{"formula": "Ti5S8", "sg": "#12", "xc": "r²SCAN", "C46 [GPa]": -7.3}
{"formula": "Ca2LaAlO", "sg": "#123", "xc": "r²SCAN", "C11 [GPa]": 105, "C12 [GPa]": 39.7, "C13 [GPa]": 33.3, "C33 [GPa]": 128, "C44 [GPa]": 46.7, "C66 [GPa]": 55.3}
{"formula": "TaV5Mn6", "sg": "#65", "xc": "r²SCAN", "C11 [GPa]": 191, "C12 [GPa]": 34.9, "C13 [GPa]": 46.8, "C22 [GPa]": 190, "C23 [GPa]": 46.1, "C33 [GPa]": 187}
{"formula": "aragonite-type strontium carbonate", "xc": "r²SCAN", "C44 [GPa]": 38.9, "C55 [GPa]": 35.9, "C66 [GPa]": 28.1}
{"formula": "Ag5TeO4", "sg": "#12", "xc": "r²SCAN", "C44 [GPa]": 9.5, "C55 [GPa]": 42.5, "C66 [GPa]": 39.1, "C15 [GPa]": -5.4, "C25 [GPa]": 0.1, "C35 [GPa]": 23.5}
{"formula": "CaMgPdGa2", "sg": "#44", "xc": "r²SCAN", "C44 [GPa]": 29.3, "C55 [GPa]": 24.7, "C66 [GPa]": 28.1}
{"formula": "HfAgAu2", "sg": "#59", "xc": "r²SCAN", "C44 [GPa]": 60.6, "C55 [GPa]": 29.1, "C66 [GPa]": 49.4}
{"formula": "Hg2SiS4", "sg": "I-42m", "xc": "r2SCAN+rVV10", "C11 [GPa]": 48.6, "C12 [GPa]": 28.2, "C13 [GPa]": 36.6, "C33 [GPa]": 54.3, "C44 [GPa]": 22.1, "C66 [GPa]": 14.6}
{"formula": "C12H12BiI3N2", "sg": "P-1", "xc": "r2SCAN+rVV10", "C44 [GPa]": 2.1, "C55 [GPa]": 3.1, "C66 [GPa]": 22.2, "C14 [GPa]": 1.8, "C15 [GPa]": -0.3, "C16 [GPa]": 20.0}
{"formula": "caesium tetrathiomolybdate (Cs2MoS4)", "sg": "#62", "xc": "r2SCAN+rVV10", "C44 [GPa]": 7.3, "C55 [GPa]": 9.5, "C66 [GPa]": 8.5}
{"formula": "Sc5GeS4", "sg": "#87", "xc": "r²SCAN", "C11 [GPa]": 207, "C12 [GPa]": 51.8, "C13 [GPa]": 32.8, "C33 [GPa]": 238, "C44 [GPa]": 47.1, "C66 [GPa]": 63.8}
{"formula": "sodium iron carbonate phosphate (Na3Fe(CO3)(PO4))", "sg": "#11", "xc": "r2SCAN+U", "C11 [GPa]": 107, "C12 [GPa]": 28.1, "C13 [GPa]": 49.0, "C22 [GPa]": 140, "C23 [GPa]": 57.9, "C33 [GPa]": 154}